compound; space group; theory; remark; result
B2 CoZr; Pm-3m, #221; HSEsol; not the ground state; "unit cell volume (Z = 1) 32.93 Å³; volume per atom 16.47 Å³"
Si2TaV; Immm, #71; DFT-PBE; -; unit cell volume (Z = 2) 115.7 Å³
tungstic oxide (WO3); P-421m, #113; DFT-r2SCAN; -; "unit cell volume 224.3 Å³; number of formula units Z 4; volume per atom 14.02 Å³"
S6ScSr2Ta; P21/c, #14; DFT-r2SCAN; -; "unit cell volume 453.6 Å³; number of formula units Z 2"
tantalum(IV) sulfide (TaS2); Cm, #8; rev-vdW-DF2; -; unit cell volume (Z = 4) 228.6 Å³
Br3GaLi; P21/m, #11; r2SCAN+rVV10; -; "unit cell volume 529.2 Å³; number of atoms in the cell 20"
Na3B20; Cmmm; DFT-r2SCAN; -; unit cell volume (46 atoms) 436.1 Å³
IrKTe2; C2/m, #12; MACE-MPA-0 (machine-learned potential); -; "unit cell volume 228.9 Å³; number of formula units Z 2"
TlBa2BiTe4; Cmmm; DFT-r2SCAN; -; "unit cell volume 648.3 Å³; number of formula units Z 2; volume per atom 40.52 Å³"
Co3GaMn2; Cmmm, #65; DFT-r2SCAN; -; "unit cell volume 283.2 Å³; number of atoms in the cell 24"
tricalcium dinitride (Ca3N2); C2/m, #12; MACE-MPA-0 (machine-learned potential); -; unit cell volume (30 atoms) 522.5 Å³
scandium orthotantalate (ScTaO4); Cmmm, #65; DFT-PBE; -; "unit cell volume 145.8 Å³; number of atoms in the cell 12; volume per atom 12.15 Å³"
cubic calcium metagermanate perovskite; -; DFT-HSE06; -; unit cell volume (5 atoms) 52.02 Å³
AlMoSi; P3212, #153; N12; -; "unit cell volume 126.6 Å³; number of atoms in the cell 9"
Fe2PtRe; C2/m, #12; PET-OMat-S (machine-learned potential); not the ground state; "unit cell volume 205.0 Å³; number of formula units Z 4"
Lu3Al; P-62m; DFT-PBE; -; "unit cell volume 211.0 Å³; number of formula units Z 2"
HgPSb; R3m, #160; DFT-PBEsol; -; unit cell volume (hexagonal axes, 9 atoms) 223.4 Å³
Pd4Th3; R-3, #148; DFT-r2SCAN; -; "unit cell volume (hexagonal axes) 955.9 Å³; number of formula units Z 6"
Cs2F7I; C2/c, #15; DFT-r2SCAN; -; unit cell volume (Z = 4) 768.4 Å³
AuCuGe2La; I-4m2, #119; DFT-r2SCAN; -; "unit cell volume 195.3 Å³; number of atoms in the cell 10"
BaPtZn2Ga; I4mm; DFT-r2SCAN; -; unit cell volume (Z = 2) 213.9 Å³
Ba2O6SnTi; Fm-3m, #225; HSEsol; -; "unit cell volume (Z = 4) 517.6 Å³; volume per atom 12.94 Å³"
MoRu6W; P-3m1, #164; PET-OMAD-S (machine-learned potential); -; "unit cell volume 221.0 Å³; number of formula units Z 2"
S4SnTi; P2/m, #10; PBE+D3(BJ); -; unit cell volume (6 atoms) 122.7 Å³